Calculated properties

Within r²SCAN+U, TiNbO4 [P21/c] is found to have an energy above hull of 6 meV/atom and a density of 4.96 g/cm³.
Within r2SCAN meta-GGA, Yb-211 (BaYb2CuO5) is found to have an energy above hull of 0.0 meV/atom, a cohesive energy of 5.45 eV/atom, a density of 8.74 g/cm³ and a formation energy with spin-orbit coupling of -2.787 eV/atom.
Tl2HgBe2F8 [R-3m, no. 166] was studied in r²SCAN+rVV10, where its energy above hull equals 2 meV/atom, its cohesive energy equals 4.19 eV/atom, its density equals 7.21 g/cm³ and its formation energy with spin-orbit coupling equals -2.595 eV/atom.
Rb2MnH6 [Fm-3m, no. 225] was studied in r2SCAN meta-GGA, where its energy above hull equals 0.0 meV/atom, its cohesive energy equals 2.29 eV/atom and its density equals 2.49 g/cm³.
Within r²SCAN+rVV10, MnN4H8Cl2 [C2/m] is found to have an energy above hull of 145 meV/atom, a cohesive energy of 3.45 eV/atom and a density of 2.19 g/cm³.
Within r2SCAN meta-GGA, CuRhF6 [P-31c, no. 163] is found to have an energy above hull of 9 meV/atom, a cohesive energy of 3.60 eV/atom and a density of 5.19 g/cm³.
NaLiPbBr4 [Imma, no. 74] was studied in r²SCAN+rVV10, where its energy above hull equals 33 meV/atom, its cohesive energy equals 3.11 eV/atom, its density equals 4.41 g/cm³ and its formation energy with spin-orbit coupling equals -1.387 eV/atom.
Within r2SCAN meta-GGA, Bi2ScAlO6 [P2_1/c, no. 14] is found to have an energy above hull of 65 meV/atom, a cohesive energy of 5.30 eV/atom, a density of 8.16 g/cm³ and a formation energy with spin-orbit coupling of -2.279 eV/atom.
C10H4O2S2 [P2_1/c, no. 14] was studied in r²SCAN+rVV10, where its energy above hull equals 273 meV/atom, its cohesive energy equals 5.54 eV/atom and its density equals 1.78 g/cm³.
NaPbP3O9 [P-1] was studied in r2SCAN meta-GGA, where its energy above hull equals 0.0 meV/atom, its cohesive energy equals 5.10 eV/atom, its density equals 4.16 g/cm³ and its formation energy with spin-orbit coupling equals -2.243 eV/atom.
RbGaAl2I8 [P-3, no. 147] was studied in r²SCAN+rVV10, where its energy above hull equals 16 meV/atom, its cohesive energy equals 2.77 eV/atom, its density equals 4.07 g/cm³ and its formation energy with spin-orbit coupling equals -0.842 eV/atom.
K2Te [Fm-3m] was studied in r²SCAN+rVV10, where its energy above hull equals 0.0 meV/atom, its cohesive energy equals 2.65 eV/atom, its density equals 2.55 g/cm³ and its formation energy with spin-orbit coupling equals -1.200 eV/atom. Experiment gives it a cohesive energy of 2.52 eV per atom (heats of formation) and a density of 2.51 g/cm³ (fluorite, X-ray).
Within r2SCAN meta-GGA, BaSrLuBiO6 [Pc, no. 7] is found to have an energy above hull of 12 meV/atom, a cohesive energy of 5.41 eV/atom, a density of 7.79 g/cm³ and a formation energy with spin-orbit coupling of -2.616 eV/atom.
DyPaN2Se [I4mm] was studied in r2SCAN meta-GGA (remark: 4f levels left out), where its energy above hull equals 0.0 meV/atom and its density equals 9.08 g/cm³.
Within r²SCAN+rVV10, CaBr2·4H2O [P-1, no. 2] is found to have an energy above hull of 0.0 meV/atom, a cohesive energy of 3.70 eV/atom and a density of 2.66 g/cm³.
Within r2SCAN meta-GGA, K3Gd(PO4)2 [P21/m] is found to have an energy above hull of 0.0 meV/atom, a cohesive energy of 5.38 eV/atom and a density of 3.92 g/cm³.
Within r²SCAN+rVV10, CuC6H8O4·2H2O [P-1, no. 2] is found to have an energy above hull of 115 meV/atom, a cohesive energy of 4.47 eV/atom and a density of 2.05 g/cm³.
Within r²SCAN+U+rVV10, CsRbV2Br8 [R-3, no. 148] is found to have an energy above hull of 88 meV/atom and a density of 3.62 g/cm³.
Within r²SCAN+rVV10, CsRb2Ge2Cl7 [C2/m, no. 12] is found to have an energy above hull of 22 meV/atom, a cohesive energy of 3.32 eV/atom and a density of 3.12 g/cm³.
BaBeCl4 [P2_1/m, no. 11] was studied in r²SCAN+rVV10, where its energy above hull equals 21 meV/atom, its cohesive energy equals 4.25 eV/atom and its density equals 2.90 g/cm³.
Within r2SCAN meta-GGA, AuInS2 [P2/c, no. 13] is found to have an energy above hull of 30 meV/atom, a cohesive energy of 3.44 eV/atom, a density of 6.90 g/cm³ and a formation energy with spin-orbit coupling of -0.492 eV/atom.
CoF3 [C2/c, no. 15] was studied in r²SCAN+U, where its energy above hull equals 0.0 meV/atom and its density equals 4.01 g/cm³. In the lab, CoF3 (phase not stated) shows a density of 3.88 g/cm³ (hexagonal crystals).
Within r2SCAN meta-GGA, Tm4O4(BO3)Cl [P2_1/c, no. 14] (remark: 4f levels left out) is found to have an energy above hull of 2 meV/atom and a density of 8.00 g/cm³.
Within r2SCAN meta-GGA, FrGa3 [I-4m2, no. 119] is found to have an energy above hull of 0.0 meV/atom, a density of 6.64 g/cm³ and a formation energy with spin-orbit coupling of -0.170 eV/atom.